{"compound": "NaCa₉Ti₉TaSi₁₀O₅₀", "space_group": "P1", "method": "r2SCAN+U", "conventional cell volume [Å³]": 927.2, "number of formula units Z": 1}
{"compound": "C₂GeSi₉", "space_group": "P3m1", "method": "PBEsol", "unit-cell volume [Å³]": 202.1, "number of atoms in the cell": 12, "volume per atom [Å³]": 16.84}
{"compound": "NbZrN₂", "space_group": "P6̄m2", "method": "r²SCAN", "conventional cell volume (4 atoms) [Å³]": 45.18}
{"compound": "MoRu3Si2", "space_group": "P4/mmm", "method": "r²SCAN", "unit cell volume [Å³]": 78.30, "number of atoms in the cell": 6}
{"compound": "Ga₆P₂AsSb₃", "space_group": "P3m1", "method": "LDA", "volume of the unit cell (12 atoms) [Å³]": 289.7}
{"compound": "rock salt ScN", "space_group": "Fm3̄m", "method": "r²SCAN", "unit cell volume [Å³]": 91.04, "number of formula units Z": 4}
{"compound": "MnRuGa₃", "space_group": "P4̄c2", "method": "PBE", "unit-cell volume [Å³]": 322.8, "number of formula units Z": 4}
{"compound": "Sr₃RhPt₂Sn₃", "space_group": "P6̄2m", "method": "r²SCAN", "unit cell volume [Å³]": 215.4, "number of formula units Z": 1}
{"compound": "InSb", "method": "PBE+D3(BJ)", "unit cell volume (8 atoms) [Å³]": 284.2}
{"compound": "Zn₂Hg₄Se₃S₃", "space_group": "P1", "method": "r²SCAN", "unit cell volume [Å³]": 302.8, "number of formula units Z": 1}
{"compound": "chalcopyrite NaPN2", "space_group": "I-42d", "method": "PET-MAD-S 1.6 (machine-learned potential)", "unit cell volume (Z = 4) [Å³]": 171.1, "volume per atom [Å³]": 10.70}
{"compound": "AgGaO₂", "space_group": "I4̄2d", "method": "PET-OMAD-S (machine-learned potential)", "unit cell volume [Å³]": 214.2, "number of atoms in the cell": 16}
{"compound": "CeHfAsO₆", "space_group": "P312", "method": "r²SCAN", "cell volume (9 atoms) [Å³]": 119.2}
{"compound": "Tl₃La₂CeSe₆", "space_group": "C2/m", "method": "r2SCAN+rVV10", "unit cell volume (24 atoms) [Å³]": 755.0}
{"compound": "Ga₃As₂Sb", "space_group": "P3m1", "method": "r²SCAN", "unit-cell volume [Å³]": 297.6, "number of formula units Z": 2}
{"compound": "HfAgZn", "space_group": "P6̄m2", "method": "r²SCAN", "cell volume V [Å³]": 52.22, "number of atoms in the cell": 3}